tetragonal SnSe2 (P4_2/nmc) by r2SCAN+rVV10 => total magnetic moment 0.00 μB per formula unit
tetragonal CrSi (P4/nmm) by PBEsol => total magnetic moment per formula unit 0.00 μB
tetragonal Cr2CoAl2Si4 (I4/mmm) by r2SCAN => total magnetic moment 1.03 μB per formula unit
orthorhombic IrCuAl2 (Cmme) by r2SCAN => total magnetic moment per formula unit 0.00 μB
orthorhombic K2TeSe2 (Cmc2_1) by r2SCAN+rVV10 => net magnetic moment 0.00 μB/formula unit
rhombohedral KAuTe (R32) by r2SCAN => magnetic moment 0.00 μB per formula unit
hexagonal PdFe2Co (P-6m2) by LDA (remark: another spin order may be lower) => magnetic moment 7.10 μB per formula unit
hexagonal Zr5Pb3As (P6_3/mcm) by r2SCAN => total magnetization per formula unit 0.00 μB
rhombohedral AlTi4N5 (R-3m) by r2SCAN => magnetic moment per formula unit 0.00 μB
hexagonal CsGdO2 (P6_3/mmc) by TASK (remark: other calculations of this phase find no net moment) => total spin moment per formula unit 7.0 μB
monoclinic BaCuMnTe3 (P2_1/m) by vdW-DF (remark: another spin order may be lower) => total spin moment 4.02 μB/formula unit
monoclinic BaSr2NiO4 (C2/c) by r2SCAN50 (remark: another spin order may be lower) => net magnetic moment 2.0 μB/formula unit
tetragonal CrBe (P4/mmm) by PBE => total magnetic moment 0.00 μB per formula unit
LaAlSi (I41md) by r2SCAN => total magnetic moment per formula unit 0.00 μB
K2BaO2 (P-3m1) by r2SCAN+rVV10 => net magnetic moment 0.00 μB per formula unit
monoclinic Ag2Sb2MnS6 (C2/m) by MS0 (remark: other calculations of this phase find no net moment) => net moment 4.51 μB/formula unit